First-principles data

At the r²SCAN level, the (10-1) surface of Sc6Se5 (space group C2/m) shows a surface energy of 0.46 J/m².
At the r2SCAN+rVV10 level, amorphous Si38Se62 (remark: a learned potential made the glass) shows a harmonic heat capacity (100 K) of 0.226 J/(g K), a harmonic heat capacity (150 K) of 0.286 J/(g K), a harmonic heat capacity (200 K) of 0.326 J/(g K), a harmonic heat capacity (250 K) of 0.351 J/(g K), a harmonic heat capacity (300 K) of 0.368 J/(g K) and a harmonic heat capacity (400 K) of 0.388 J/(g K).
According to r²SCAN, cubic BN (space group F-43m) (sheared by +1.5% between the [110] and [001] axes) has a lowest optical phonon at the zone centre (negative if imaginary) of 1021 cm⁻¹.
According to r²SCAN, tetragonal GaO (gallium oxide) (space group P41212) has a strongest infrared line of 481 cm-1, a strongest infrared line's intensity of 420 km/mol, a total infrared intensity of 1259 km/mol and a highest polar longitudinal frequency of 774 cm-1.
According to r²SCAN, tetragonal Sc2NbCo5B2 (scandium niobium cobalt boride) (space group P4/mbm) has a magnetisation of 0.21 T and a spin polarisation at Fermi level of 70 %.
At the diffusion Monte Carlo on cohesion (with LDA's fixed nodes, against r2SCAN) level, orthorhombic Li2C2 (lithium carbide) (space group Immm) shows a correction by diffusion Monte Carlo to the cohesive energy of 0.05 eV per atom.
According to HSE06, trigonal Cs3TlCo2Br8 (cesium thallium cobalt bromide) (space group P-3m1) has a calculated least direct gap of 3.80 eV and a calculated band gap with spin-orbit coupling of 3.68 eV.
According to GGA-PBEsol, orthorhombic CdBePo2 (space group Pmn21) has a shear modulus (Hill average) of 18.33 GPa, a Young's modulus (Hill average) of 47.93 GPa, a Poisson's ratio (Hill average) of 0.307, a longitudinal speed of sound in a polycrystal of 2.987 km/s and a transverse speed of sound in a polycrystal of 1.575 km/s.
According to r²SCAN, monoclinic AlSi29C29N (space group Cm) has an energy above competing phases of 20 meV/atom and a cohesive energy of 6.40 eV/atom.
At the optB88-vdW level, PdGe (space group P4/nmm) shows a formation energy of -0.30 eV per atom.
At the r2SCAN+rVV10 with HSE06 band edges level, Fe (110) on K2SiF6 (110) (remark: this method failed a lab check: a barrier's change between two metals on one substrate) shows an electron barrier of 3.61 eV and a hole barrier of 6.60 eV.
According to r2SCAN shifted to the HSE06 gap, Sc2Pt2SbAs (space group Pm) has a calculated onset above band gap of 0.06 eV, an onset of direct absorption at 10 per μm of 1.49 eV, a direct absorption at 589 nm of 24 per μm and an efficiency of an ideal solar cell 0.5 μm thick by direct absorption of 10.5 %.
At the r²SCAN level, CoRh6Pt2 (space group C2/m) shows a magnetisation of 0.44 T and a spin polarisation at Fermi level of 12 %.
According to r2SCAN+U, the monoclinic WPO4F(110) surface (space group C2/c) (half a layer of W termination above F) has a surface energy of 0.88 J/m².
At the SevenNet-l3i5 (machine-learned potential) level, tetragonal intermetallic VGaFe2 (space group P4/mmm) shows a lowest optical phonon at the zone centre (negative if imaginary) of 92.38 cm⁻¹.
According to r2SCAN+rVV10, tetragonal Ba2ZrS4 (barium zirconium sulfide) (space group I4/mmm) has a bulk modulus of 63 GPa.
According to r²SCAN, tetragonal intermetallic BaMg2Sn2 (space group P4/nmm) has a mean interband ε2 from 800 to 2500 nm of 7.8.
According to r2SCAN with HSE06 band edges, the point defect Y(i) in orthorhombic Y3O4Br (space group Cmcm) has an emission width at 300 K (hole capture at charge +2) of 0.61 eV.
At the r2SCAN shifted to the HSE06 gap level, wurtzite-stannite ZnCu2GeS4 (space group Pmn21) shows a calculated onset above band gap of 0.15 eV, an onset of direct absorption at 10 per μm of 2.84 eV, a direct absorption at 589 nm of 3.3 per μm and an efficiency of an ideal solar cell 0.5 μm thick by direct absorption of 23.5 %.
According to r2SCAN shifted to the HSE06 gap, δ-WO3 has a refractive index at 589 nm (nearly perpendicular to the ab plane) of 2.31, a refractive index at 589 nm (at 8° from b) of 2.39 and a refractive index at 589 nm (at 5° from a) of 2.45.
According to r2SCAN+rVV10, RbNaPa2S5 (space group I4/mcm) has a formation energy of -1.79 eV per atom.
According to r2SCAN with HSE06 band edges, N on Se's site in AgGa3As2Se2 (space group P-4m2) has a unpaired electrons (charge 0) of 1 and a unpaired electrons (charge -1) of 0.00.
According to r²SCAN, monoclinic Ba2In2Ge (barium indium germanide) (space group C2/m) has an elastic constant (C44) of 25.6 GPa, an elastic constant (C55) of 20.6 GPa, an elastic constant (C66) of 21.6 GPa, an elastic constant (C15) of -1.3 GPa, an elastic constant (C25) of 1.5 GPa and an elastic constant (C35) of -12.7 GPa.
According to r2SCAN+rVV10, monoclinic MgTlSbS3 (space group P21/m) has an energy above hull of 98 meV/atom, a cohesive energy of 3.45 eV/atom, a density of 4.66 g/cm³ and a formation energy with spin-orbit coupling of -0.719 eV/atom.